Calculated properties

rVV10 predicts that monoclinic ReMoTe4 (space group Pm, #6) has a conventional cell volume of 322.4 Å³ and a number of formula units Z of 2. MACE-MPA-0 (machine-learned potential) gives monoclinic NaLi3NpO5 (space group Cm, #8) a unit cell volume (20 atoms) of 226.1 Å³ and a volume per atom of 11.31 Å³. r2SCAN+U predicts that Magnéli phase Ti7O13 has a unit-cell volume of 426.0 Å³ and a number of formula units Z of 2. r²SCAN predicts that tetragonal AlIn2N2P (space group I-4m2, #119) has a cell volume V (12 atoms) of 194.9 Å³. r²SCAN predicts that ZnSiAs2 (space group P-4m2) has a cell volume V (4 atoms) of 85.68 Å³. r²SCAN gives monoclinic InYTe2 (space group Cm, #8) a conventional cell volume of 276.2 Å³ and a number of atoms in the cell of 8. DFT-LDA predicts that tetragonal MnPtCu2 (space group P4/mmm, #123) has a unit-cell volume (4 atoms) of 49.83 Å³. GGA-PBEsol gives orthorhombic Ba2PbBi2 (space group Cmc21, #36) a volume of the unit cell (20 atoms) of 787.9 Å³. GGA-PBE gives monoclinic FeTe2O5Br (space group P21/c, #14) a unit cell volume (Z = 8) of 1279 Å³. r2SCAN+rVV10 predicts that rhombohedral AmSI (space group R-3m, #166) has a volume of the conventional unit cell (hexagonal axes, 18 atoms) of 583.7 Å³. r²SCAN gives orthorhombic NaGaTi2O6 (space group Pmm2, #25) a cell volume (20 atoms) of 255.0 Å³. GGA-PBEsol predicts that rhombohedral Zn2SnGeO6 (space group R3, #146) has a cell volume V (hexagonal axes, 30 atoms) of 312.2 Å³. vdW-DF2 gives hexagonal PtAs (space group P63/mmc, #194) a unit cell volume (4 atoms) of 82.84 Å³. r²SCAN predicts that triclinic AgBi8Sc7(BO3)16 (space group P-1, #2) has a unit cell volume of 916.8 Å³ and a number of atoms in the cell of 80. r2SCAN+D4 gives monoclinic NH4PCl4 (space group P21, #4) a volume of the unit cell (Z = 2) of 375.2 Å³. HSE predicts that orthorhombic In2Ga3P2As3 (space group Imm2, #44) has a cell volume V (20 atoms) of 479.6 Å³. MACE-MPA-0 (machine-learned potential) gives monoclinic CZGSe (Cu2ZnGeSe4) (space group C2, #5) a cell volume (Z = 2) of 361.9 Å³. r2SCAN+rVV10 gives K3Cu2HgCl9 (space group C2/m) a cell volume V (Z = 2) of 714.9 Å³ and a volume per atom of 23.83 Å³. HSE gives Cu2SiO3 (space group P-42m) a unit-cell volume of 637.7 Å³, a number of atoms in the cell of 24 and a volume per atom of 26.57 Å³. HSE predicts that cubic Zn2Si (space group Fm-3m, #225) has a unit cell volume of 206.0 Å³ and a number of formula units Z of 4. PET-OMAD-S (machine-learned potential) gives tetragonal BeCu2TiSe4 (space group I-42m, #121) a cell volume (16 atoms) of 319.9 Å³. r²SCAN gives orthorhombic La2MgIr2Al (space group Ibam, #72) a unit-cell volume of 529.0 Å³ and a number of formula units Z of 4. HSE12s gives orthorhombic Ru2CuAl3 (space group Cmmm, #65) a unit cell volume of 155.8 Å³ and a number of formula units Z of 2. r2SCAN+rVV10 predicts that Ni3Se4 (space group R-3m) has a unit cell volume (hexagonal axes, 21 atoms) of 360.4 Å³ and a volume per atom of 17.16 Å³.